Simulation summary

ZrNb8 in C2/m, #12 was studied in SevenNet-l3i5 (machine-learned potential), where its conventional cell volume equals 339.5 Å³ and its number of atoms in the cell equals 18.
wurtzite InN in P63mc, #186 was studied in GFN1-xTB (tight binding), where its conventional cell volume (Z = 2) equals 69.67 Å³ and its volume per atom equals 17.42 Å³.
Within HSE06, Al5N2As3 in R3m, #160 is found to have a conventional cell volume (hexagonal axes, 30 atoms) of 520.5 Å³ and a volume per atom of 17.35 Å³.
Within PBEsol, Mg3Cd in Pm-3m is found to have a conventional cell volume (4 atoms) of 85.37 Å³ and a volume per atom of 21.34 Å³.
Within r2SCAN, Zn4S3Se in I4/mmm, #139 is found to have a conventional cell volume of 269.9 Å³, a number of formula units Z of 2 and a volume per atom of 16.87 Å³.
InPd2Zr in Fm-3m, #225 was studied in PET-OMAD-S (machine-learned potential), where its conventional cell volume equals 278.6 Å³, its number of formula units Z equals 4 and its volume per atom equals 17.41 Å³.
Within MEAM (force field), Co2Fe2Mn3 in R-3m, #166 is found to have a conventional cell volume (hexagonal axes) of 247.1 Å³, a number of formula units Z of 3 and a volume per atom of 11.77 Å³.
AlSiS3 in P-31m, #162 was studied in r2SCAN+D4, where its conventional cell volume (Z = 2) equals 196.4 Å³.
LaYAl2O6 in I-42m was studied in PET-OMat-S (machine-learned potential), where its conventional cell volume (Z = 2) equals 214.8 Å³.
CS2 in Pbcn, #60 was studied in rVV10, where its conventional cell volume (Z = 4) equals 301.5 Å³ and its volume per atom equals 25.12 Å³.
IrLi7O6 in R3, #146 was studied in r2SCAN, where its conventional cell volume (hexagonal axes, 42 atoms) equals 374.6 Å³.
Sc6IrZnO in F-43m was studied in r2SCAN, where its conventional cell volume equals 650.9 Å³ and its number of formula units Z equals 4.
MoSi2-type PdTi2 was studied in r2SCAN+SOC, where its conventional cell volume equals 95.57 Å³ and its number of formula units Z equals 2.
AlW2 in P-3m1, #164 was studied in SevenNet-0 (machine-learned potential), where its conventional cell volume equals 47.03 Å³ and its number of atoms in the cell equals 3.
Within PBE, SiGe in P-6m2 is found to have a conventional cell volume (8 atoms) of 176.6 Å³.
SnCaI4 in C2/m, #12 was studied in r2SCAN+rVV10, where its conventional cell volume (12 atoms) equals 489.8 Å³ and its volume per atom equals 40.82 Å³.
rocksalt AgCl was studied in PBEsol, where its conventional cell volume (8 atoms) equals 161.7 Å³.
Sr2Cu3O5 in Cmmm was studied in HSE06, where its conventional cell volume (Z = 2) equals 264.4 Å³.
SbFeO2F2 in C2/c, #15 was studied in PET-OMat-S (machine-learned potential), where its conventional cell volume (24 atoms) equals 334.0 Å³.
Rh3Ru in Pm-3m, #221 was studied in SCAN, where its conventional cell volume equals 53.56 Å³ and its number of formula units Z equals 1.
IrPt2Si3 in P4/mmm, #123 was studied in LDA, where its conventional cell volume (Z = 1) equals 82.48 Å³.
Pb3Te4 in C2/m was studied in vdW-DF2, where its conventional cell volume (Z = 2) equals 576.5 Å³.
Within r2SCAN, Zn11CoCa in C2/m, #12 is found to have a conventional cell volume of 389.0 Å³ and a number of atoms in the cell of 26.
Li5Ba in P6/mmm, #191 was studied in PBE, where its conventional cell volume equals 169.4 Å³ and its number of formula units Z equals 1.
Al2S3 in C2/m was studied in r2SCAN, where its conventional cell volume equals 360.0 Å³, its number of atoms in the cell equals 20 and its volume per atom equals 18.00 Å³.
PbPt2Pd7 in Cmmm, #65 was studied in PBE, where its conventional cell volume (20 atoms) equals 322.8 Å³.
Within r2SCAN, BeRb2O2 in P21/c, #14 is found to have a conventional cell volume (Z = 4) of 362.6 Å³.
Within PBE, Mg3CdZn4O8 in Pm is found to have a conventional cell volume of 205.0 Å³, a number of formula units Z of 1 and a volume per atom of 12.81 Å³.
Within r2SCAN+U, NiGeB2O6 in R-3, #148 is found to have a conventional cell volume (hexagonal axes) of 257.4 Å³, a number of atoms in the cell of 30 and a volume per atom of 8.580 Å³.
Si3Sn in Fm-3m was studied in PBEsol, where its conventional cell volume equals 281.2 Å³ and its number of formula units Z equals 4.
Within PBE, LiInI4 in R3 is found to have a conventional cell volume (hexagonal axes, Z = 9) of 2959 Å³ and a volume per atom of 54.80 Å³.
Within r2SCAN, MgLiH2 in P4/mmm, #123 is found to have a conventional cell volume (4 atoms) of 47.50 Å³.